DFT results

At the HSE06 level, InZn (Fd-3m, No. 227) (remark: doubtful) shows an average Fermi velocity of 14.97 10⁵ m/s. According to r²SCAN, Mo at infinite dilution in Ti2AlC MAX phase (P63/mmc, No. 194) (remark: it replaces Ti; with a chemical potential of -0.66 eV for the replaced atom) has a solution enthalpy referenced to the pure solute element of 0.08 eV. At the r²SCAN level, TiTa4Mo (C2/m, No. 12) shows a Drude plasma energy ħΩ_p of 5.85 eV, an rms electron group velocity at E_F of 4.41 ×10⁵ m/s, an electrical resistivity times electron MFP of 6.68 ×10⁻¹⁶ Ω m², a plasma frequency along the direction where it is lowest of 4.89 eV, a maximum Drude plasma frequency of 6.85 eV and a resistivity–mean free path product along the best axis of 4.82 ×10⁻¹⁶ Ω m². At the r²SCAN level, a (110)-oriented surface of Ag3Ge5As4P2 (I-42m, No. 121) shows a surface energy γ of 0.90 J m-2. According to r²SCAN, EuCd11 (I41/amd, No. 141) has a Eu magnetic moment of 6.97 Bohr magnetons. At the r²SCAN+U level, Ca2BiMnO6 (P21/m) shows a cell volume per atom of 12.5 Å³ per atom. At the SevenNet-0 (machine-learned potential) level, RuIrNi4Al2C (P4/mmm, No. 123) shows a cell volume per atom of 11.8 Å³ per atom. According to r²SCAN, Y6Ge2SbS3 (C2/m, No. 12) has an interband contribution to ε_2 at 3 eV of 8.6 and an interband contribution to ε_2 at 5 eV of 7.6. According to r²SCAN, Mg6ZnIn (P4/mmm) has a shortest Mg–Mg bond length of 3.03 Å, a nearest-neighbour bond length d(Mg–Zn) of 3.03 Å and a nearest-neighbour bond length d(Mg–In) of 3.10 Å. According to r²SCAN, BiMg2GaO6 (R3) has a n (E ⊥ c) of 2.138 and a refractive index for polarisation parallel to the c-axis of 2.155. According to HSE06 + spin-orbit coupling, mobile holes (h⁺) in costibite CoSbS (Pmn21, No. 31) has a maximum PF/τ at 300 K of 6.3 ×10¹⁰ W/(m K² s), a maximum PF/τ at 600 K of 18 ×10¹⁰ W/(m K² s) and a maximum PF/τ at 900 K of 30 ×10¹⁰ W/(m K² s). According to SOGGA, MgCu7S5Se3 (P3m1) (+1% biaxial strain in the (0001) plane) has an electronic density of states near the Fermi level (within about 0.4 eV) of 0.735 states/eV per atom, an E_strained − E_unstrained of 0.938 meV/atom and a half-trace of the in-plane stress tensor (compression negative) of 0.899 GPa. According to r²SCAN+rVV10 with HSE06 band edges, the hexagonal WSe2(0001)/tetragonal SnO2(101) heterojunction has a valence-band offset (WSe2 minus SnO2) of 2.95 eV and a conduction-band offset (WSe2 minus SnO2) of 1.51 eV. At the SG4 level, Ag4PtCu3 (C2/m, No. 12) shows an electronic density of states near the Fermi level (within about 0.2 eV) of 0.271 states/eV per atom. According to r²SCAN + spin-orbit coupling, electron carriers in TeO2 (Ima2, No. 46) has a S at carrier concentration 1e+18 cm⁻³ and T = 900 K of -716 μV K⁻¹, a S at carrier concentration 1e+19 cm⁻³ and T = 900 K of -518 μV K⁻¹, a S at carrier concentration 1e+20 cm⁻³ and T = 900 K of -322 μV K⁻¹ and a S at carrier concentration 1e+21 cm⁻³ and T = 900 K of -143 μV K⁻¹. According to r²SCAN, BiNiIn2O6 (R3, No. 146) has a mean local plus induced spin moment per Ni atom of 1.19 Bohr magnetons.